Q: What does r2SCAN+rVV10 give for Ru₂AgP₃ (ruthenium silver phosphide) (space group Pm, No. 6)?
A: The volume of the conventional unit cell (Z = 12) is 1061 Å³.

Q: What does rev-vdW-DF2 give for Mo₄O₂Se₃Te₃ (space group Pm, No. 6)?
A: The unit cell volume is 243.9 Å³ and the number of atoms in the cell is 12.

Task: estimate the r²SCAN result for Ca3Al2O6 (space group I4/mmm).
Answer: cell volume V (22 atoms) 251.9 Å³

Q: What does PBE give for Pt₂GeSi (space group P2₁/m, No. 11)?
A: The volume of the unit cell is 128.8 Å³ and the number of formula units Z is 2.

Task: estimate the vdW-DF2 result for SrNi₃Si₂ (strontium nickel silicide) (space group P6/mmm, No. 191).
Answer: cell volume 97.58 Å³ and number of formula units Z 1

Q: What does MACE-MPA-0 (machine-learned potential) give for ordered InAs₀.₅Sb₀.₅ (space group P4̄m2, No. 115)?
A: The cell volume (4 atoms) is 131.8 Å³.

Q: What does PBE+D3(BJ) give for InS (indium sulfide) (space group P6₃/mmc, No. 194)?
A: The cell volume is 209.0 Å³ and the number of atoms in the cell is 8.

Q: What does r²SCAN give for Th₃IrGa₂Al₃ intermetallic (space group P6̄2m, No. 189)?
A: The volume of the conventional unit cell (9 atoms) is 195.7 Å³.

Q: What does r2SCAN+rVV10 give for Y₃Tl₅ intermetallic (space group Cmcm, No. 63)?
A: The conventional cell volume is 837.8 Å³ and the number of atoms in the cell is 32.

Q: What does r2SCAN+U give for MgNiF4 (space group I41md)?
A: The unit cell volume (24 atoms) is 264.0 Å³ and the volume per atom is 11.00 Å³.

Q: What does r²SCAN give for Ca₁₀Se₃F₁₆ (space group Pmm2, No. 25)?
A: The volume of the unit cell (Z = 1) is 450.7 Å³.

Task: estimate the PET-MAD-S 1.6 (machine-learned potential) result for MgLaNS (space group R3m, No. 160).
Answer: unit cell volume (hexagonal axes, Z = 3) 218.2 Å³